Simulation summary

Compound, Space group, Case, Method, Remark, Result
ε-Ag2V4O11, C2/m, holes in the valence band, r2SCAN+SOC, "The undoped crystal's own electrons and holes change the coefficient by 10 μV/K or more up to 10¹⁸ per cm³ at 600 K and up to 10²⁰ at 900 K, and the second set's often at heavier doping and lower temperature too. Those values, of which some even have their sign reversed, hang on the gap, and on giving electrons and holes the same relaxation time. r2SCAN usually makes a gap too narrow. HSE06 gives these bands a gap of 1.87 eV", thermoelectric power (TEP) at room temperature with doping of 1e+18 per cubic centimetre 693 uV/K; thermoelectric power (TEP) at room temperature with doping of 1e+19 per cubic centimetre 494 uV/K; thermoelectric power (TEP) at room temperature with doping of 1e+20 per cubic centimetre 296 uV/K; thermoelectric power (TEP) at room temperature with doping of 1e+21 per cubic centimetre 104 uV/K
InAlN2, Pna21, mobile electrons, HSE06+SOC, -, thermoelectric power (TEP) at room temperature with doping of 1e+18 per cubic centimetre -307 uV/K; thermoelectric power (TEP) at room temperature with doping of 1e+19 per cubic centimetre -131 uV/K; thermoelectric power (TEP) at room temperature with doping of 1e+20 per cubic centimetre -35 uV/K
Ga2SnSe4, Cccm, mobile electrons, HSE06+SOC, -, thermoelectric power (TEP) at room temperature with doping of 1e+18 per cubic centimetre -513 uV/K; thermoelectric power (TEP) at room temperature with doping of 1e+19 per cubic centimetre -319 uV/K; thermoelectric power (TEP) at room temperature with doping of 1e+20 per cubic centimetre -149 uV/K; thermoelectric power (TEP) at room temperature with doping of 1e+21 per cubic centimetre -57 uV/K
Sr3Sc4O9, R3, electrons, HSE06+SOC, -, thermoelectric power (TEP) at room temperature with doping of 1e+18 per cubic centimetre -459 uV/K; thermoelectric power (TEP) at room temperature with doping of 1e+19 per cubic centimetre -266 uV/K; thermoelectric power (TEP) at room temperature with doping of 1e+20 per cubic centimetre -122 uV/K; thermoelectric power (TEP) at room temperature with doping of 1e+21 per cubic centimetre -83 uV/K
In2SiTe6, C2/c, mobile electrons, r2SCAN+SOC, "The undoped crystal's own electrons and holes change the coefficient by 10 μV/K or more up to 10¹⁹ per cm³ at 900 K, and the second set's often at heavier doping and lower temperature too. Those values hang on the gap, and on giving electrons and holes the same relaxation time. r2SCAN usually makes a gap too narrow. HSE06 gives these bands a gap of 1.22 eV", thermoelectric power (TEP) at room temperature with doping of 1e+18 per cubic centimetre -557 uV/K; thermoelectric power (TEP) at room temperature with doping of 1e+19 per cubic centimetre -359 uV/K; thermoelectric power (TEP) at room temperature with doping of 1e+20 per cubic centimetre -172 uV/K; thermoelectric power (TEP) at room temperature with doping of 1e+21 per cubic centimetre -28 uV/K
C6H16O4SSn, P-1, mobile electrons, HSE06+SOC, -, thermoelectric power (TEP) at room temperature with doping of 1e+18 per cubic centimetre -476 uV/K; thermoelectric power (TEP) at room temperature with doping of 1e+19 per cubic centimetre -281 uV/K; thermoelectric power (TEP) at room temperature with doping of 1e+20 per cubic centimetre -112 uV/K; thermoelectric power (TEP) at room temperature with doping of 1e+21 per cubic centimetre -21 uV/K
rhombohedral BaBiO3, R-3, holes in the valence band, r2SCAN+SOC, "The undoped crystal's own electrons and holes change the coefficient by 10 μV/K or more up to 10¹⁸ per cm³ at 300 K, up to 10²⁰ at 600 K and up to 10²⁰ at 900 K, and the second set's often at heavier doping and lower temperature too. Those values, of which some even have their sign reversed, hang on the gap, and on giving electrons and holes the same relaxation time. r2SCAN usually makes a gap too narrow. HSE06 gives these bands a gap of 0.67 eV", thermoelectric power (TEP) at room temperature with doping of 1e+18 per cubic centimetre 565 uV/K; thermoelectric power (TEP) at room temperature with doping of 1e+19 per cubic centimetre 465 uV/K; thermoelectric power (TEP) at room temperature with doping of 1e+20 per cubic centimetre 268 uV/K; thermoelectric power (TEP) at room temperature with doping of 1e+21 per cubic centimetre 71 uV/K
IrSbP, P21/c, holes in the valence band, r2SCAN+SOC, "The undoped crystal's own electrons and holes change the coefficient by 10 μV/K or more up to 10¹⁸ per cm³ at 900 K, and the second set's often at heavier doping and lower temperature too. Those values hang on the gap, and on giving electrons and holes the same relaxation time. r2SCAN usually makes a gap too narrow. HSE06 gives these bands a gap of 1.39 eV", thermoelectric power (TEP) at room temperature with doping of 1e+18 per cubic centimetre 508 uV/K; thermoelectric power (TEP) at room temperature with doping of 1e+19 per cubic centimetre 318 uV/K; thermoelectric power (TEP) at room temperature with doping of 1e+20 per cubic centimetre 163 uV/K; thermoelectric power (TEP) at room temperature with doping of 1e+21 per cubic centimetre 49 uV/K
Zr3WN6, Cmc21, mobile electrons, HSE06+SOC, -, thermoelectric power (TEP) at room temperature with doping of 1e+18 per cubic centimetre -558 uV/K; thermoelectric power (TEP) at room temperature with doping of 1e+19 per cubic centimetre -361 uV/K; thermoelectric power (TEP) at room temperature with doping of 1e+20 per cubic centimetre -177 uV/K; thermoelectric power (TEP) at room temperature with doping of 1e+21 per cubic centimetre -61 uV/K
YScWO6, P-31c, mobile electrons, r2SCAN+SOC, -, thermoelectric power (TEP) at room temperature with doping of 1e+18 per cubic centimetre -690 uV/K; thermoelectric power (TEP) at room temperature with doping of 1e+19 per cubic centimetre -493 uV/K; thermoelectric power (TEP) at room temperature with doping of 1e+20 per cubic centimetre -306 uV/K; thermoelectric power (TEP) at room temperature with doping of 1e+21 per cubic centimetre -151 uV/K
SrTaAsO6, P312, holes, HSE06+SOC, "The holes are so heavy that they may hop rather than move in bands, which the calculation assumes", thermoelectric power (TEP) at room temperature with doping of 1e+18 per cubic centimetre 799 uV/K; thermoelectric power (TEP) at room temperature with doping of 1e+19 per cubic centimetre 601 uV/K; thermoelectric power (TEP) at room temperature with doping of 1e+20 per cubic centimetre 403 uV/K; thermoelectric power (TEP) at room temperature with doping of 1e+21 per cubic centimetre 208 uV/K
CdZn4Te5, P3m1, mobile electrons, HSE06+SOC, -, thermoelectric power (TEP) at room temperature with doping of 1e+18 per cubic centimetre -228 uV/K; thermoelectric power (TEP) at room temperature with doping of 1e+19 per cubic centimetre -75 uV/K; thermoelectric power (TEP) at room temperature with doping of 1e+20 per cubic centimetre -38 uV/K
Zn3(AsO4)2·4H2O, P-1, mobile electrons, r2SCAN+SOC, -, thermoelectric power (TEP) at room temperature with doping of 1e+18 per cubic centimetre -384 uV/K; thermoelectric power (TEP) at room temperature with doping of 1e+19 per cubic centimetre -196 uV/K; thermoelectric power (TEP) at room temperature with doping of 1e+20 per cubic centimetre -60 uV/K
AgCdInS3, Cm, holes in the valence band, r2SCAN+SOC, "The undoped crystal's own electrons and holes change the coefficient by 10 μV/K or more up to 10¹⁸ per cm³ at 600 K and up to 10¹⁹ at 900 K, and the second set's often at heavier doping and lower temperature too. Those values, of which some even have their sign reversed, hang on the gap, and on giving electrons and holes the same relaxation time. r2SCAN usually makes a gap too narrow. HSE06 gives these bands a gap of 1.25 eV", thermoelectric power (TEP) at room temperature with doping of 1e+18 per cubic centimetre 589 uV/K; thermoelectric power (TEP) at room temperature with doping of 1e+19 per cubic centimetre 391 uV/K; thermoelectric power (TEP) at room temperature with doping of 1e+20 per cubic centimetre 193 uV/K; thermoelectric power (TEP) at room temperature with doping of 1e+21 per cubic centimetre 38 uV/K
YCuZnAs2, P3m1, mobile electrons, r2SCAN+SOC, "The undoped crystal's own electrons and holes change the coefficient by 10 μV/K or more up to 10¹⁸ per cm³ at 300 K, up to 10¹⁹ at 600 K and up to 10²⁰ at 900 K, and the second set's often at heavier doping and lower temperature too. Those values, of which some even have their sign reversed, hang on the gap, and on giving electrons and holes the same relaxation time. r2SCAN usually makes a gap too narrow. HSE06 gives these bands a gap of 0.37 eV", thermoelectric power (TEP) at room temperature with doping of 1e+18 per cubic centimetre -199 uV/K; thermoelectric power (TEP) at room temperature with doping of 1e+19 per cubic centimetre -307 uV/K; thermoelectric power (TEP) at room temperature with doping of 1e+20 per cubic centimetre -142 uV/K; thermoelectric power (TEP) at room temperature with doping of 1e+21 per cubic centimetre -66 uV/K
rhombohedral AlF3, -, mobile electrons, HSE06+SOC, -, thermoelectric power (TEP) at room temperature with doping of 1e+18 per cubic centimetre -415 uV/K; thermoelectric power (TEP) at room temperature with doping of 1e+19 per cubic centimetre -223 uV/K; thermoelectric power (TEP) at room temperature with doping of 1e+20 per cubic centimetre -74 uV/K
Tl2PbZrSe4, C2/c, holes in the valence band, HSE06+SOC, -, thermoelectric power (TEP) at room temperature with doping of 1e+18 per cubic centimetre 344 uV/K; thermoelectric power (TEP) at room temperature with doping of 1e+19 per cubic centimetre 160 uV/K; thermoelectric power (TEP) at room temperature with doping of 1e+20 per cubic centimetre 44 uV/K
Au7P10I, P-31m, mobile electrons, r2SCAN+SOC, "The undoped crystal's own electrons and holes change the coefficient by 10 μV/K or more up to 10¹⁸ per cm³ at 600 K and up to 10¹⁹ at 900 K, and the second set's often at heavier doping and lower temperature too. Those values hang on the gap, and on giving electrons and holes the same relaxation time. r2SCAN usually makes a gap too narrow. HSE06 gives these bands a gap of 0.83 eV", thermoelectric power (TEP) at room temperature with doping of 1e+18 per cubic centimetre -397 uV/K; thermoelectric power (TEP) at room temperature with doping of 1e+19 per cubic centimetre -204 uV/K; thermoelectric power (TEP) at room temperature with doping of 1e+20 per cubic centimetre -56 uV/K
BaSc2S4, Pnma, holes, HSE06+SOC, -, thermoelectric power (TEP) at room temperature with doping of 1e+18 per cubic centimetre 488 uV/K; thermoelectric power (TEP) at room temperature with doping of 1e+19 per cubic centimetre 293 uV/K; thermoelectric power (TEP) at room temperature with doping of 1e+20 per cubic centimetre 128 uV/K; thermoelectric power (TEP) at room temperature with doping of 1e+21 per cubic centimetre 44 uV/K
Y2Ti2O5Se2, I4/mmm, mobile electrons, r2SCAN+SOC, "The undoped crystal's own electrons and holes change the coefficient by 10 μV/K or more up to 10¹⁹ per cm³ at 600 K and up to 10²⁰ at 900 K, and the second set's often at heavier doping and lower temperature too. Those values hang on the gap, and on giving electrons and holes the same relaxation time. r2SCAN usually makes a gap too narrow. HSE06 gives these bands a gap of 1.13 eV", thermoelectric power (TEP) at room temperature with doping of 1e+18 per cubic centimetre -565 uV/K; thermoelectric power (TEP) at room temperature with doping of 1e+19 per cubic centimetre -368 uV/K; thermoelectric power (TEP) at room temperature with doping of 1e+20 per cubic centimetre -175 uV/K; thermoelectric power (TEP) at room temperature with doping of 1e+21 per cubic centimetre -31 uV/K
HgAsP, R3m, holes in the valence band, HSE06+SOC, -, thermoelectric power (TEP) at room temperature with doping of 1e+18 per cubic centimetre 532 uV/K; thermoelectric power (TEP) at room temperature with doping of 1e+19 per cubic centimetre 334 uV/K; thermoelectric power (TEP) at room temperature with doping of 1e+20 per cubic centimetre 141 uV/K; thermoelectric power (TEP) at room temperature with doping of 1e+21 per cubic centimetre 23 uV/K
Sr6TeSe5, C2/m, mobile electrons, HSE06+SOC, -, thermoelectric power (TEP) at room temperature with doping of 1e+18 per cubic centimetre -486 uV/K; thermoelectric power (TEP) at room temperature with doping of 1e+19 per cubic centimetre -290 uV/K; thermoelectric power (TEP) at room temperature with doping of 1e+20 per cubic centimetre -117 uV/K; thermoelectric power (TEP) at room temperature with doping of 1e+21 per cubic centimetre -26 uV/K
PrBi2O4Cl, P4/mmm, mobile electrons, DFT-HSE06, -, thermoelectric power (TEP) at room temperature with doping of 1e+18 per cubic centimetre -346 uV/K; thermoelectric power (TEP) at room temperature with doping of 1e+19 per cubic centimetre -162 uV/K; thermoelectric power (TEP) at room temperature with doping of 1e+20 per cubic centimetre -46 uV/K
In2GeTe4, I-42m, mobile electrons, r2SCAN+SOC, "The undoped crystal's own electrons and holes change the coefficient by 10 μV/K or more up to 10¹⁹ per cm³ at 300 K, up to 10²⁰ at 600 K and up to 10²⁰ at 900 K, and the second set's often at heavier doping and lower temperature too. Those values hang on the gap, and on giving electrons and holes the same relaxation time. r2SCAN usually makes a gap too narrow. HSE06 gives these bands a gap of 0.29 eV", thermoelectric power (TEP) at room temperature with doping of 1e+18 per cubic centimetre -51 uV/K; thermoelectric power (TEP) at room temperature with doping of 1e+19 per cubic centimetre -136 uV/K; thermoelectric power (TEP) at room temperature with doping of 1e+20 per cubic centimetre -77 uV/K; thermoelectric power (TEP) at room temperature with doping of 1e+21 per cubic centimetre -23 uV/K